Simulation summary

r2SCAN meta-GGA predicts that BaYCuS3 in Cmcm, no. 63 has a Ba rms displacement from equilibrium along a, ⟨u_a²⟩^(1/2), at 298 K of 0.086 Å, a r.m.s. amplitude of vibration of barium parallel to the b axis at 298 K of 0.098 Å, an rms thermal displacement of Ba atoms parallel to c at 298 K of 0.137 Å, an Y rms displacement from equilibrium along a, ⟨u_a²⟩^(1/2), at 298 K of 0.081 Å, a r.m.s. amplitude of vibration of yttrium parallel to the b axis at 298 K of 0.094 Å and an rms thermal displacement of Y atoms parallel to c at 298 K of 0.080 Å. r2SCAN with spin–orbit coupling gives electrons as charge carriers in Sc2Ge2O7 in Fd-3m, no. 227 a thermoelectric power at 600 K and a carrier density of 1e+18 cm⁻³ of -810 uV/K, a thermoelectric power at 600 K and a carrier density of 1e+19 cm⁻³ of -612 uV/K, a thermoelectric power at 600 K and a carrier density of 1e+20 cm⁻³ of -414 uV/K and a thermoelectric power at 600 K and a carrier density of 1e+21 cm⁻³ of -219 uV/K. r2SCAN meta-GGA predicts that Sr2NiSbO6 in C2/m, no. 12 has a Curie temperature of 73 K, a mean-field transition temperature T_MF of 90 K, a paramagnetic Curie temperature θ_p of 90 K and a magnon band width of 68 meV. r2SCAN meta-GGA predicts that CaPt7Sb2P2 in I4/mmm, no. 139 has a ρ × λ (worst axis) of 24.6 ×10⁻¹⁶ Ω m². r2SCAN meta-GGA predicts that TiNb3C4 in Cmmm, no. 65 has a principal EFG component V_zz at the Ti site of -0.34 ×10²¹ V/m², an asymmetry parameter η of the Ti EFG tensor of 0.67, a Ti quadrupolar coupling magnitude of 2.04 MHz and a max. NQR freq. (Ti) of 0.416 MHz. PET-OMAD-S (machine-learned potential) predicts that HgPbS in Pmn21, no. 31 (remark: without LO-TO splitting) has a highest optical phonon frequency at Γ of 206 cm-1. r2SCAN meta-GGA gives RbCrSe2 in C2/c, no. 15 a cell volume per atom of 31.5 A^3/atom. r2SCAN+rVV10 gives a sheet of NiTa2F12 in P-1 (2 layers) a cleavage energy E_cl of 0.29 J/m^2.